Crystal; Symmetry; experimental value; Functional; Remark; Highest magnetic moment on any atom [μ_B]; Magnetization [T]; Absolute spin polarisation at the Fermi level [%]; FM stabilisation energy against the most favourable competing order [meV per magnetic atom]
MnNi3; I4/mmm; "MnNi3 (Cu3Au(L1_2) type, ordered, Pm-3m): saturation magnetisation 1.09 T (extrapolated to 0 K, highest reported value); MnNi3 (Pm-3m): ordered moment 3.18 μB (powder, for Mn, ordered, W = 0.905, neutron diffraction)"; DFT (r2SCAN); the magnetic order is undecided; 3.51; 1.46; 65; 1